Calculated properties

With anisotropic Eliashberg theory in r²SCAN, we obtain for RhH2 (Fm-3m) a superconducting temperature by anisotropic Eliashberg theory in r2SCAN of 0.4 K.

With anisotropic Eliashberg theory in r²SCAN, we obtain for delta′-LiAl₃ (Pm3̄m, cubic) a superconducting temperature by anisotropic Eliashberg theory in r2SCAN of 0.3 K.

Calculations on B2 ZrRu with anisotropic Eliashberg theory in r²SCAN yield a superconducting temperature by anisotropic Eliashberg theory in r2SCAN of 0.0 K.

Calculations on Li₂AuGa₂ (R3̄m, rhombohedral) with anisotropic Eliashberg theory in r²SCAN yield a superconducting temperature by anisotropic Eliashberg theory in r2SCAN of 0.0 K.

With anisotropic Eliashberg theory in r²SCAN, we obtain for Nb₆RhIn (Pm3̄, cubic) a superconducting temperature by anisotropic Eliashberg theory in r2SCAN of 15.7 K.

With anisotropic Eliashberg theory in r²SCAN, we obtain for Zr₄Nb₅WAl₂ (Amm2, orthorhombic) a superconducting temperature by anisotropic Eliashberg theory in r2SCAN of 18.8 K.

Calculations on antiperovskite La₃PbC with anisotropic Eliashberg theory in r²SCAN yield a superconducting temperature by anisotropic Eliashberg theory in r2SCAN of 5.0 K.